- scandium gold nitride (Sc₃AuN) (R3̄c): r2SCAN field gradient Vzz (Sc) -6.02 ×10²¹ V/m², field gradient's asymmetry (Sc) 0.01, quadrupole coupling size (Sc) 32.0 MHz, highest NQR line (Sc) 6.86 MHz, field gradient Vzz (N) 0.10 ×10²¹ V/m², field gradient's asymmetry (N) 0.00
- K$_3$CuO$_2$ (P4$_1$2$_1$2, tetragonal): r2SCAN field gradient Vzz (Cu) -11.1 ×10²¹ V/m², field gradient's asymmetry (Cu) 0.04, quadrupole coupling size (Cu) 58.8 MHz, highest NQR line (Cu) 29.4 MHz
- EuZn2Si2 (I4/mmm): r2SCAN field gradient Vzz (Eu) 4.43 ×10²¹ V/m², field gradient's asymmetry (Eu) 0.00, quadrupole coupling size (Eu) 96.7 MHz, highest NQR line (Eu) 29.0 MHz, field gradient Vzz (Zn) -2.98 ×10²¹ V/m², field gradient's asymmetry (Zn) 0.00
- Ti$_6$FeZn$_5$ (Immm, orthorhombic): r2SCAN field gradient Vzz (Fe) -0.61 ×10²¹ V/m², field gradient's asymmetry (Fe) 0.45
- CaHfTiPt$_2$ (I$\bar{4}$m2, tetragonal): r2SCAN field gradient Vzz (Ca) 1.64 ×10²¹ V/m², field gradient's asymmetry (Ca) 0.00, quadrupole coupling size (Ca) 1.62 MHz, highest NQR line (Ca) 0.346 MHz, field gradient's asymmetry (Hf) 0.00
- C$_{20}$H$_{11}$Br$_2$NO$_2$ (P$\bar{1}$, triclinic): r²SCAN+rVV10 field gradient Vzz (N) -9.48 ×10²¹ V/m², field gradient's asymmetry (N) 0.30, quadrupole coupling size (N) 4.69 MHz, highest NQR line (N) 3.87 MHz
- Hf4Cu2S (C2/m): r2SCAN field gradient Vzz (Cu) -4.27 ×10²¹ V/m², field gradient's asymmetry (Cu) 0.30, quadrupole coupling size (Cu) 22.7 MHz, highest NQR line (Cu) 11.5 MHz, field gradient Vzz (S) -1.25 ×10²¹ V/m², field gradient's asymmetry (S) 0.37
- Cu2MnAlTe4 (I-42m): r²SCAN+rVV10 field gradient Vzz (Cu) -0.10 ×10²¹ V/m², field gradient's asymmetry (Cu) 0.00, quadrupole coupling size (Cu) 0.513 MHz, highest NQR line (Cu) 0.256 MHz, field gradient Vzz (Mn) 0.66 ×10²¹ V/m², field gradient's asymmetry (Mn) 0.00
- La$_2$Zn (C2/m, monoclinic): r2SCAN field gradient Vzz (Zn) 5.61 ×10²¹ V/m², field gradient's asymmetry (Zn) 0.25, quadrupole coupling size (Zn) 16.5 MHz, highest NQR line (Zn) 4.90 MHz
- La2CuTe4 (P21): r²SCAN+rVV10 field gradient Vzz (Cu) 2.59 ×10²¹ V/m², field gradient's asymmetry (Cu) 0.71, quadrupole coupling size (Cu) 13.8 MHz, highest NQR line (Cu) 7.43 MHz
- ZrMn$_6$GaGe$_5$ (P$\bar{6}$m2, hexagonal): r2SCAN field gradient Vzz (Zr) -1.13 ×10²¹ V/m², field gradient's asymmetry (Zr) 0.00, quadrupole coupling size (Zr) 4.81 MHz, highest NQR line (Zr) 1.44 MHz, field gradient Vzz (Mn) -5.34 ×10²¹ V/m², field gradient's asymmetry (Mn) 0.55
- CrMo2Te2Se4 (Pc): r²SCAN+rVV10 field gradient Vzz (Cr) -1.81 ×10²¹ V/m², field gradient's asymmetry (Cr) 0.38, quadrupole coupling size (Cr) 6.58 MHz, highest NQR line (Cr) 3.37 MHz
- ZnSeBr (P2/m): r²SCAN+rVV10 field gradient Vzz (Br) -24.3 ×10²¹ V/m², field gradient's asymmetry (Br) 0.09, quadrupole coupling size (Br) 181 MHz, highest NQR line (Br) 90.7 MHz
- YGaSi (P63/mmc): r2SCAN field gradient Vzz (Ga) -0.79 ×10²¹ V/m², field gradient's asymmetry (Ga) 0.00, quadrupole coupling size (Ga) 3.28 MHz, highest NQR line (Ga) 1.64 MHz, field gradient Vzz (Si) -1.63 ×10²¹ V/m², field gradient's asymmetry (Si) 0.00
- CaCo$_3$(P$_2$O$_7$)$_2$ (P2$_1$/c, monoclinic): r²SCAN+U field gradient Vzz (Ca) -2.26 ×10²¹ V/m², field gradient's asymmetry (Ca) 0.50, quadrupole coupling size (Ca) 2.23 MHz, highest NQR line (Ca) 0.465 MHz
- BaGa$_2$GeO$_6$ (C2/c, monoclinic): r2SCAN field gradient Vzz (Ba) -17.2 ×10²¹ V/m², field gradient's asymmetry (Ba) 0.81, quadrupole coupling size (Ba) 98.0 MHz, highest NQR line (Ba) 54.0 MHz, field gradient Vzz (Ga) -7.83 ×10²¹ V/m², field gradient's asymmetry (Ga) 0.98